Simulation summary

Within PBE0, Al on Hf's site next to Ti on Hf's site in HfZrO4 (Pc) (an ordered alloy) (remark: Al_Hf–Ti_Hf(+1) can rearrange into a lower defect; Al_Hf–Ti_Hf can rearrange into a lower defect; the host may rearrange around Al_Hf–Ti_Hf(+1)) is found to have a binding energy (positive if they attract) (Al_Hf(0) + Ti_Hf(+1) → Al_Hf–Ti_Hf(+1)) of 0.32 eV.
S on C's site next to interstitial C in C (Fd-3m) was studied in DFT-HSE06 (remark: the host may rearrange around S_C–C_i(0)), where its binding energy (positive if they attract) (S_C(0) + C_i(0) → S_C–C_i(0)) equals 5.85 eV.
Within DFT-HSE06, Ag on Cd's site next to a vacancy of Te in zinc-blende CdTe (F-43m) is found to have a binding energy (positive if they attract) (Fermi level at the valence band's top) of 0.66 eV, a binding energy (positive if they attract) (Fermi level at mid-gap) of 0.82 eV, a binding energy (positive if they attract) (Fermi level at the conduction band's bottom) of 0.35 eV and a binding energy (positive if they attract) (between neutral defects) of 1.41 eV.
A defect pair of a Hf-site vacancy and a H interstitial defect in zircon-type HfSiO4 was studied in DFT-r2SCAN (remark: the host may rearrange around v_Hf–H_i(+2); the host may rearrange around v_Hf(+1)), where its binding energy (positive if they attract) (v_Hf(+1) + H_i(+1) → v_Hf–H_i(+2)) equals 1.51 eV.
Within DFT-HSE06, a defect pair of a Mg dopant on an In site and a P-site vacancy in zinc blende InP is found to have a binding energy (positive if they attract) (Fermi level at the valence band's top) of 1.02 eV, a binding energy (positive if they attract) (Fermi level at mid-gap) of 0.59 eV, a binding energy (positive if they attract) (Fermi level at the conduction band's bottom) of 0.05 eV and a binding energy (positive if they attract) (between neutral defects) of 1.80 eV.
Within PBE0, a defect pair of an In dopant on a Ga site and a Li dopant on a Ga site in beta-Ga2O3 is found to have a binding energy (positive if they attract) (In_Ga(0) + Li_Ga(0) → In_Ga–Li_Ga(0)) of 0.09 eV, a binding energy (positive if they attract) (In_Ga(0) + Li_Ga(-1) → In_Ga–Li_Ga(-1)) of 0.07 eV and a binding energy (positive if they attract) (In_Ga(0) + Li_Ga(-2) → In_Ga–Li_Ga(-2)) of 0.00 eV.
A defect pair of a C dopant on a B site and a S dopant on a N site in zinc blende BN was studied in DFT-HSE06 (remark: C_B–S_N(-2) can rearrange into a lower defect; C_B–S_N(-2) has rearranged away from the named sites; C_B–S_N can rearrange into a lower defect), where its binding energy (positive if they attract) (C_B(-1) + S_N(+1) + 2 e⁻ → C_B–S_N(-2)) equals 1.88 eV.
A defect pair of a B dopant on a C site and Si on the C site in 4H-SiC (#186) was studied in DFT-r2SCAN, where its binding energy (positive if they attract) (B_C(0) + Si_C(+1) → B_C–Si_C(+1)) equals 1.28 eV, its binding energy (positive if they attract) (B_C(0) + Si_C(0) → B_C–Si_C(0)) equals 0.74 eV and its binding energy (positive if they attract) (B_C(-1) + Si_C(0) → B_C–Si_C(-1)) equals 0.04 eV.
A defect pair of a C dopant on a N site and a Zn dopant on an Al site in wurtzite AlN (#186) was studied in DFT-r2SCAN (remark: C_N–Zn_Al(+3) has rearranged away from the named sites), where its binding energy (positive if they attract) (C_N(+3) + Zn_Al(0) → C_N–Zn_Al(+3)) equals 3.18 eV.
A defect pair of a La dopant on a Hf site and a Sc dopant on a Hf site in monoclinic HfO2 (#14) was studied in DFT-HSE06, where its binding energy (positive if they attract) (Fermi level at mid-gap) equals -0.11 eV and its binding energy (positive if they attract) (Fermi level at the conduction band's bottom) equals -0.11 eV.
Within DFT-HSE06, Be on Ga's site next to Be on Ga's site in wurtzite GaN (P63mc) (remark: the host may rearrange around Be_Ga–Be_Ga(+1)) is found to have a binding energy (positive if they attract) (Fermi level at the valence band's top) of 1.10 eV.
Within PBE0, C on Si's site next to Mg on Si's site in α-quartz SiO2 (P3221) (remark: C_Si–Mg_Si can rearrange into a lower defect; the host may rearrange around Mg_Si(0)) is found to have a binding energy (positive if they attract) (C_Si(0) + Mg_Si(0) → C_Si–Mg_Si(0)) of 1.53 eV.
Within DFT-HSE06, interstitial C next to interstitial F in diamond cubic Si (Fd-3m) is found to have a binding energy (positive if they attract) (C_i(-1) + F_i(+1) → C_i–F_i(0)) of 2.08 eV and a binding energy (positive if they attract) (C_i(0) + F_i(-1) → C_i–F_i(-1)) of 1.93 eV.
Within DFT-HSE06, C on O's site next to Zr on In's site in bixbyite In2O3 (Ia-3) (remark: the host may rearrange around C_O–Zr_In(+5); C_O–Zr_In(+5) may not be converged; C_O(+6) may not be converged) is found to have a binding energy (positive if they attract) (Fermi level at mid-gap) of -1.76 eV.
Within DFT-HSE06, a defect pair of a Sb dopant on a Ge site and a Sb dopant on a Ge site in rutile GeO2 is found to have a binding energy (positive if they attract) (Fermi level at the valence band's top) of -0.41 eV, a binding energy (positive if they attract) (Fermi level at mid-gap) of -0.41 eV, a binding energy (positive if they attract) (Fermi level at the conduction band's bottom) of -0.41 eV and a binding energy (positive if they attract) (between neutral defects) of -0.41 eV.
C on O's site next to F on O's site in monoclinic ZrO2 (P21/c) was studied in PBE0, where its binding energy (positive if they attract) (C_O(-2) + F_O(+1) → C_O–F_O(-1)) equals 0.62 eV.
A defect pair of a C dopant on a Si site and a Ti dopant on a Si site in β-Si3N4 was studied in PBE0 (remark: some electrons of C_Si–Ti_Si(-4) may be the host's own; C_Si–Ti_Si(-4) may not be converged), where its binding energy (positive if they attract) (C_Si(-2) + Ti_Si(-2) → C_Si–Ti_Si(-4)) equals -0.15 eV.
A defect pair of a Sb dopant on a Sn site and a Sn-site vacancy in rutile SnO2 (#136) was studied in DFT-r2SCAN (remark: Sb_Sn–v_Sn can rearrange into a lower defect; v_Sn can rearrange into a lower defect), where its binding energy (positive if they attract) (Sb_Sn(+1) + v_Sn(-3) → Sb_Sn–v_Sn(-2)) equals 1.65 eV.
A defect pair of a Hf dopant on an In site and a Hf dopant on an In site in InGaZnO4 (#10) (long-range-ordered alloy) was studied in DFT-r2SCAN, where its binding energy (positive if they attract) (Hf_In(+1) + Hf_In(+1) → Hf_In–Hf_In(+2)) equals 0.03 eV.
A defect pair of a Sr dopant on a La site and a Sr dopant on a La site in hexagonal La2O3 (#164) was studied in PBE0 (remark: the host may rearrange around Sr_La–Sr_La(0)), where its binding energy (positive if they attract) (Sr_La(0) + Sr_La(0) → Sr_La–Sr_La(0)) equals 1.37 eV.
Within DFT-HSE06, C on As's site next to Mg on Ga's site in zinc-blende GaAs (F-43m) is found to have a binding energy (positive if they attract) (Fermi level at the valence band's top) of -0.14 eV, a binding energy (positive if they attract) (Fermi level at mid-gap) of -0.14 eV, a binding energy (positive if they attract) (Fermi level at the conduction band's bottom) of -0.14 eV and a binding energy (positive if they attract) (between neutral defects) of -0.14 eV.
Al on Mg's site next to B on Mg's site in MgO (Fm-3m) was studied in DFT-HSE06 (remark: Al_Mg–B_Mg can rearrange into a lower defect), where its binding energy (positive if they attract) (Al_Mg(+1) + B_Mg(+1) → Al_Mg–B_Mg(+2)) equals -0.01 eV and its binding energy (positive if they attract) (Al_Mg(+1) + B_Mg(0) → Al_Mg–B_Mg(+1)) equals 0.24 eV.
A defect pair of a La dopant on an Al site and an O-site vacancy in α-Al2O3 was studied in DFT-r2SCAN, where its binding energy (positive if they attract) (La_Al(0) + v_O(+2) → La_Al–v_O(+2)) equals 2.73 eV, its binding energy (positive if they attract) (La_Al(0) + v_O(+1) → La_Al–v_O(+1)) equals 1.99 eV, its binding energy (positive if they attract) (La_Al(0) + v_O(0) → La_Al–v_O(0)) equals 1.29 eV, its binding energy (positive if they attract) (La_Al(0) + v_O(-1) → La_Al–v_O(-1)) equals 2.27 eV and its binding energy (positive if they attract) (La_Al(0) + v_O(-2) → La_Al–v_O(-2)) equals 2.29 eV.
Within DFT-HSE06, Si on Sc's site next to interstitial H in cubic Sc2O3 (Ia-3) is found to have a binding energy (positive if they attract) (Si_Sc(+1) + H_i(+1) → Si_Sc–H_i(+2)) of 0.16 eV, a binding energy (positive if they attract) (Si_Sc(+1) + H_i(-1) → Si_Sc–H_i(0)) of 0.30 eV and a binding energy (positive if they attract) (Si_Sc(-1) + H_i(-1) → Si_Sc–H_i(-2)) of -0.44 eV.